DFT results

1. Ga7S10 (#155), holes: HSE06 + SOC (remark: The holes are so heavy that they may hop rather than move in bands, which the calculation assumes) S (900 K, doping 1e+18 cm⁻³) 805 μV/K, S (900 K, doping 1e+19 cm⁻³) 606 μV/K, S (900 K, doping 1e+20 cm⁻³) 408 μV/K, S (900 K, doping 1e+21 cm⁻³) 209 μV/K
2. CdIn2SnAs4 (#121), holes: r²SCAN + SOC (remark: The undoped crystal's own electrons and holes change the coefficient by 10 μV/K or more up to 10¹⁹ per cm³ at 300 K, up to 10¹⁹ at 600 K and up to 10²⁰ at 900 K, and the second set's often at heavier doping and lower temperature too. Those values, of which some even have their sign reversed, hang on the gap, and on giving electrons and holes the same relaxation time. r2SCAN usually makes a gap too narrow. HSE06 gives these bands a gap of 0.30 eV) S (900 K, doping 1e+18 cm⁻³) -52 μV/K, S (900 K, doping 1e+19 cm⁻³) 73 μV/K, S (900 K, doping 1e+20 cm⁻³) 234 μV/K, S (900 K, doping 1e+21 cm⁻³) 110 μV/K
3. Na5Hf2F13 (#12), conduction electrons: r²SCAN + SOC S (900 K, doping 1e+18 cm⁻³) -702 μV/K, S (900 K, doping 1e+19 cm⁻³) -505 μV/K, S (900 K, doping 1e+20 cm⁻³) -315 μV/K, S (900 K, doping 1e+21 cm⁻³) -159 μV/K
4. Pt5TlAs (#123), holes: HSE06 + SOC S (900 K, doping 1e+18 cm⁻³) -5 μV/K, S (900 K, doping 1e+19 cm⁻³) -5 μV/K, S (900 K, doping 1e+20 cm⁻³) -4 μV/K, S (900 K, doping 1e+21 cm⁻³) 7 μV/K
5. CsBiO2 (C2/c), electrons: r²SCAN + SOC S (900 K, doping 1e+18 cm⁻³) -715 μV/K, S (900 K, doping 1e+19 cm⁻³) -517 μV/K, S (900 K, doping 1e+20 cm⁻³) -320 μV/K, S (900 K, doping 1e+21 cm⁻³) -131 μV/K
6. SrSi6N8 (#44), holes: HSE06 + SOC S (900 K, doping 1e+18 cm⁻³) 790 μV/K, S (900 K, doping 1e+19 cm⁻³) 592 μV/K, S (900 K, doping 1e+20 cm⁻³) 393 μV/K, S (900 K, doping 1e+21 cm⁻³) 194 μV/K
7. La2Te2S (#36), conduction electrons: HSE06 + SOC S (900 K, doping 1e+18 cm⁻³) -563 μV/K, S (900 K, doping 1e+19 cm⁻³) -366 μV/K, S (900 K, doping 1e+20 cm⁻³) -181 μV/K, S (900 K, doping 1e+21 cm⁻³) -51 μV/K
8. TlSmSe2 (R-3m), electrons: HSE06 S (900 K, doping 1e+18 cm⁻³) -741 μV/K, S (900 K, doping 1e+19 cm⁻³) -542 μV/K, S (900 K, doping 1e+20 cm⁻³) -345 μV/K, S (900 K, doping 1e+21 cm⁻³) -156 μV/K
9. HgCd2Te3 (Cc), electrons: r²SCAN + SOC (remark: The undoped crystal's own electrons and holes change the coefficient by 10 μV/K or more up to 10¹⁸ per cm³ at 900 K, and the second set's often at heavier doping and lower temperature too. Those values hang on the gap, and on giving electrons and holes the same relaxation time. r2SCAN usually makes a gap too narrow. HSE06 gives these bands a gap of 0.72 eV) S (900 K, doping 1e+18 cm⁻³) -194 μV/K, S (900 K, doping 1e+19 cm⁻³) -128 μV/K
10. ThRh2B2C (#139), holes: r²SCAN + SOC (remark: The undoped crystal's own electrons and holes change the coefficient by 10 μV/K or more up to 10²¹ per cm³ at 300 K, up to 10²¹ at 600 K and up to 10²¹ at 900 K, and the second set's often at heavier doping and lower temperature too. Those values, of which some even have their sign reversed, hang on the overlap, and on giving electrons and holes the same relaxation time. r2SCAN can close a real gap) S (900 K, doping 1e+18 cm⁻³) -3 μV/K, S (900 K, doping 1e+19 cm⁻³) -3 μV/K, S (900 K, doping 1e+20 cm⁻³) -3 μV/K, S (900 K, doping 1e+21 cm⁻³) -3 μV/K
11. AgHg2AlS4 (I-42m), electrons: HSE06 + SOC S (900 K, doping 1e+18 cm⁻³) -414 μV/K, S (900 K, doping 1e+19 cm⁻³) -224 μV/K, S (900 K, doping 1e+20 cm⁻³) -81 μV/K
12. La3YZr4O14 (#166), conduction electrons: r²SCAN + SOC S (900 K, doping 1e+18 cm⁻³) -636 μV/K, S (900 K, doping 1e+19 cm⁻³) -439 μV/K, S (900 K, doping 1e+20 cm⁻³) -246 μV/K, S (900 K, doping 1e+21 cm⁻³) -81 μV/K
13. zircon-type LaVO4, holes: HSE06 + SOC S (900 K, doping 1e+18 cm⁻³) 862 μV/K, S (900 K, doping 1e+19 cm⁻³) 664 μV/K, S (900 K, doping 1e+20 cm⁻³) 466 μV/K, S (900 K, doping 1e+21 cm⁻³) 268 μV/K
14. Al3AsTe3 (#8), holes: r²SCAN + SOC (remark: The undoped crystal's own electrons and holes change the coefficient by 10 μV/K or more up to 10¹⁹ per cm³ at 900 K, and the second set's often at heavier doping and lower temperature too. Those values hang on the gap, and on giving electrons and holes the same relaxation time. r2SCAN usually makes a gap too narrow. HSE06 gives these bands a gap of 1.13 eV) S (900 K, doping 1e+18 cm⁻³) 107 μV/K, S (900 K, doping 1e+19 cm⁻³) 451 μV/K, S (900 K, doping 1e+20 cm⁻³) 272 μV/K, S (900 K, doping 1e+21 cm⁻³) 79 μV/K
15. thortveitite-type In2Si2O7, conduction electrons: HSE06 + SOC S (900 K, doping 1e+18 cm⁻³) -514 μV/K, S (900 K, doping 1e+19 cm⁻³) -318 μV/K, S (900 K, doping 1e+20 cm⁻³) -140 μV/K
16. InAlS3 (#36), holes: r²SCAN + SOC S (900 K, doping 1e+18 cm⁻³) 755 μV/K, S (900 K, doping 1e+19 cm⁻³) 557 μV/K, S (900 K, doping 1e+20 cm⁻³) 360 μV/K, S (900 K, doping 1e+21 cm⁻³) 172 μV/K